First-principles data

Q: What does PBEsol give for Ag2NiAl3 (space group P4/mmm) (remark: without LO-TO splitting)?
A: The highest-frequency Γ mode without LO–TO splitting is 341 cm-1.

Task: estimate the r²SCAN result for ZnBeSe2 (space group Cm).
Answer: electron–LO-phonon coupling constant α_e 0.419, polaron binding energy E_pol (electron) 18 meV, polaron mass for electrons 0.21 m0, Fröhlich α (holes) 0.717, polaron binding energy for holes 30 meV and h⁺ polaron eff. mass 0.51 m0

Task: estimate the r²SCAN+rVV10 with HSE06 band edges result for a vacancy on the scandium sublattice in cubic Ge1 Sc2 Se4 (space group Fd-3m, No. 227) (at the chemical potential limit most favorable to the defect).
Answer: energy of defect formation with the Fermi level at the gap centre -0.16 eV

Task: estimate the r²SCAN result for monoclinic calcium hexaborate (space group P2_1/c, No. 14).
Answer: effective mass of electrons at an angle of 10° to [10−1] 0.59 m0, effective mass of electrons along the crystallographic b axis 0.67 m0 and effective mass of electrons at an angle of 14° to [101] 0.75 m0